{"compound": "cubic tungsten(VI) oxide", "system": "(1 0 0) slab, terminated by half a plane of O, with WO2 beneath, from the bulk band edges", "experiment": "WO3 (P21/c): surface electron affinity = 6.4 eV", "method": "DFT-HSE06", "E_vac − E_CBM [eV]": 6.32}
{"compound": "CdCl2-type nickel dioxide", "system": "(0001) slab, O-terminated, with Ni beneath, from the bulk band edges", "method": "r2SCAN+U+rVV10", "E_vac − E_CBM [eV]": 7.22}
{"compound": "Nb4Ag2O11", "space_group": "R-3c, no. 167", "system": "(10-14) slab, terminated by 2 O, with Nb2O beneath, from the bulk band edges", "method": "DFT-r2SCAN", "E_vac − E_CBM [eV]": 4.26}
{"compound": "ZrBa4O6", "space_group": "R-3c, no. 167", "system": "(10-11) slab, Ba-terminated, with O beneath, from the bulk band edges", "method": "DFT-HSE06", "E_vac − E_CBM [eV]": 0.02}
{"compound": "Ga4InAgTe8", "space_group": "C2, no. 5", "system": "(0 0 1) slab, Te-terminated, with AgGa beneath, from the bulk band edges", "method": "DFT-HSE06", "E_vac − E_CBM [eV]": 4.95}
{"compound": "AgTi4P6O24", "space_group": "P-1, no. 2", "system": "(1 0 0) slab, terminated by AgO (out of AgO2), with O beneath, from the bulk band edges", "method": "DFT-HSE06", "E_vac − E_CBM [eV]": 7.45}
{"compound": "Sn4PtS9Se", "space_group": "Cm", "system": "sheet, 1 layer", "method": "DFT (LDA)", "remark": "doubtful", "E_vac − E_CBM [eV]": 5.15}
{"compound": "Ba3SiO", "space_group": "Imma, no. 74", "system": "(0 1 1) slab, terminated by half a plane of Ba, with Si beneath, from the bulk band edges", "method": "DFT-HSE06", "E_vac − E_CBM [eV]": 2.33}
{"compound": "Cd2HgS3", "space_group": "Cmc2_1, no. 36", "system": "(1 0 0) slab, CdS-terminated, with HgS beneath, from the bulk band edges", "method": "r2SCAN+rVV10", "E_vac − E_CBM [eV]": 5.04}
{"compound": "CsAuSe3", "space_group": "C2/c", "system": "(110) surface, 11.0 Å film", "method": "DFT-HSE06", "E_vac − E_CBM [eV]": 3.22}
{"compound": "Bi2PdSe4O12", "space_group": "P2_1/c, no. 14", "system": "(1 0 -1) slab, terminated by half a plane of Se2O4, with O, Bi, O, SeO, PdO2, SeO, O, Bi, O, Se2O4 and O beneath, from the bulk band edges", "method": "DFT-r2SCAN", "E_vac − E_CBM [eV]": 3.81}
{"compound": "NiC2O4", "space_group": "P21/c", "system": "(010) surface, ending in 2 O over C, from the bulk band edges", "method": "r2SCAN+U", "E_vac − E_CBM [eV]": 4.65}
{"compound": "Ca2MgSi2O7 (dicalcium magnesium disilicate)", "space_group": "P-42_1m, no. 113", "system": "(0 0 1) slab, terminated by half a plane of Ca, with 2 O beneath, from the bulk band edges", "method": "DFT-r2SCAN", "E_vac − E_CBM [eV]": -1.11}
{"compound": "Ba3Zr2TiO9", "space_group": "P-3m1", "system": "(01-11) surface, ending in Zr2TiO6 over Ba3O3, from the bulk band edges", "method": "DFT-r2SCAN", "E_vac − E_CBM [eV]": 3.10}
{"compound": "SrBi2O6", "space_group": "P-31m", "system": "(10-11) surface, ending in O over O and Bi, from the bulk band edges", "method": "DFT-HSE06", "E_vac − E_CBM [eV]": 5.70}
{"compound": "Ga6PAs5", "space_group": "Cm, no. 8", "system": "(0 1 0) slab, 17.9 Å film", "method": "PBEsol+D3(BJ)", "E_vac − E_CBM [eV]": 4.12}